Calculated properties

r²SCAN+rVV10 run on CoNiW2Sb4 (space group P-3m1) finished: unit-cell volume (Z = 1) = 146.4 Å³, volume per atom = 18.30 Å³
PET-MAD-S 1.6 (machine-learned potential) run on V2ZnN (space group P63/mmc) finished: unit-cell volume = 92.03 Å³, number of atoms in the cell = 8
PET-OMAD-S (machine-learned potential) run on Ba₂TiSnO₆ (space group P4mm, tetragonal) finished: unit-cell volume = 134.3 Å³, number of atoms in the cell = 10, volume per atom = 13.43 Å³
PBE run on CsCl-type SbIn (space group Pm-3m) finished: unit-cell volume = 55.00 Å³, number of atoms in the cell = 2
r²SCAN run on L12 AuCu3 (space group Pm-3m) finished: unit-cell volume = 52.22 Å³, number of formula units Z = 1, volume per atom = 13.05 Å³
PBEsol run on YSc₂P₃ (space group I4/mmm, tetragonal) finished: unit-cell volume = 233.9 Å³, number of atoms in the cell = 12
PBEsol run on Mg₂PbSnS₄ (space group P2/m, monoclinic) finished: unit-cell volume (8 atoms) = 169.6 Å³, volume per atom = 21.20 Å³
PBEsol run on GdAgSi (space group P6̄2m, hexagonal) finished: unit-cell volume = 176.9 Å³, number of formula units Z = 3, volume per atom = 19.66 Å³
r²SCAN run on SrYRh₂In₄ (space group Amm2, orthorhombic) finished: unit-cell volume = 361.8 Å³, number of formula units Z = 2
PET-OMat-S (machine-learned potential) run on HfTaV₄ (space group F4̄3m, cubic) finished: unit-cell volume (24 atoms) = 376.3 Å³
LDA run on AgAlGeS₄ (space group I4̄, tetragonal) finished: unit-cell volume = 296.0 Å³, number of atoms in the cell = 14, volume per atom = 21.14 Å³
MACE-MPA-0 (machine-learned potential) run on YIn₂GaN₄ (space group I4/mmm, tetragonal) finished: unit-cell volume = 204.3 Å³, number of formula units Z = 2, volume per atom = 12.77 Å³
MACE-MPA-0 (machine-learned potential) run on Tl₂Li₃I₅ (space group C2/m, monoclinic) finished: unit-cell volume (20 atoms) = 715.5 Å³
BLYP run on aragonite CaCO3 (space group Pnma) finished: unit-cell volume = 241.0 Å³, number of atoms in the cell = 20
HISS run on CaYIr4 (space group F-43m) finished: unit-cell volume (24 atoms) = 420.6 Å³, volume per atom = 17.53 Å³
r²SCAN run on Si₃GeN₄SeO (space group P1, triclinic) finished: unit-cell volume = 130.3 Å³, number of atoms in the cell = 10, volume per atom = 13.03 Å³